At the DFT-r2SCAN level, monoclinic Ni₅Mn₅Li₃Ge₅ (C2) shows a unit-cell volume (36 atoms) of 468.0 Å³ and a volume per atom of 13.00 Å³. According to r²SCAN+D4, trigonal antimony triselenide (P3̄c1) has a unit-cell volume of 1991 Å³ and a number of atoms in the cell of 70. At the DFT-PBEsol level, rhombohedral Sc₂N (R3̄m) shows a unit-cell volume (hexagonal axes) of 140.1 Å³, a number of formula units Z of 3 and a volume per atom of 15.57 Å³. According to DFT-PBEsol, rhombohedral CaBaTe₂ (R3̄m) has a unit-cell volume (hexagonal axes) of 435.3 Å³, a number of formula units Z of 3 and a volume per atom of 36.28 Å³. According to DFT-PBEsol, trigonal LuCuSe₂ (P3m1) has a unit-cell volume (Z = 1) of 99.77 Å³. According to PBE+D3(BJ), orthorhombic InB₃N₄ (Pmm2) has a unit-cell volume (8 atoms) of 91.24 Å³. According to DFT-r2SCAN, tetragonal Sn₄GaIn₃ (P4/mmm) has a unit-cell volume of 206.2 Å³ and a number of formula units Z of 1. At the r²SCAN+rVV10 level, hexagonal FrAs₄O₆I (P6/mmm) shows a unit-cell volume of 239.8 Å³, a number of atoms in the cell of 12 and a volume per atom of 19.98 Å³. At the r²SCAN+rVV10 level, tetragonal MnWV₂Ta₂ (P4mm) shows a unit-cell volume of 87.99 Å³ and a number of formula units Z of 1. According to PBE+D3(BJ), orthorhombic SiTiN₂F₂ (Cmmm) has a unit-cell volume (12 atoms) of 131.6 Å³. According to DFT-PBE, hexagonal cadmium sulphide has a unit-cell volume of 104.0 Å³ and a number of formula units Z of 2. At the DFT-r2SCAN level, rhombohedral Zn₇Pd₂Ca₃ (R3̄m) shows a unit-cell volume (hexagonal axes, 36 atoms) of 661.3 Å³ and a volume per atom of 18.37 Å³. According to DFT-PBEsol, tetragonal chromium monoboride has a unit-cell volume (Z = 8) of 130.0 Å³. At the MACE-MPA-0 (machine-learned potential) level, YCu (P63/mmc) shows a unit-cell volume of 92.44 Å³ and a number of formula units Z of 2. According to PET-MAD-S 1.6 (machine-learned potential), orthorhombic Cd₃S₂Se (Imm2) has a unit-cell volume (Z = 2) of 317.4 Å³. At the PBE+D3(BJ) level, rhombohedral In₂Te₂S (R3m) shows a unit-cell volume (hexagonal axes, 15 atoms) of 410.3 Å³. At the DFT-r2SCAN level, orthorhombic RuGd₃O₇ (Cmcm) shows a unit-cell volume of 576.0 Å³ and a number of formula units Z of 4. According to PET-MAD-S 1.6+D3(BJ) (machine-learned potential), rhombohedral Ga₂RaBr₆ (R3) has a unit-cell volume (hexagonal axes, Z = 3) of 954.7 Å³. At the DFT-r2SCAN level, rhombohedral SnP₂S₆ (R3) shows a unit-cell volume (hexagonal axes, 27 atoms) of 648.5 Å³. At the MACE-MPA-0 (machine-learned potential) level, monoclinic Zn₃CdO₄ (Cm) shows a unit-cell volume of 215.4 Å³ and a number of formula units Z of 2. At the DFT-r2SCAN level, SrPt4Au8 (I4/mmm) shows a unit-cell volume (Z = 2) of 482.0 Å³. At the DFT-r2SCAN level, orthorhombic Ti₃Y₂O₉ (Pnma) shows a unit-cell volume of 656.3 Å³ and a number of atoms in the cell of 56. According to vdW-DF3-opt2, hexagonal AgRbS (P6₃/mmc) has a unit-cell volume of 159.3 Å³, a number of atoms in the cell of 6 and a volume per atom of 26.55 Å³. At the mBEEF level, tetragonal SnCd₄Se₅ (I4/mmm) shows a unit-cell volume (20 atoms) of 480.9 Å³.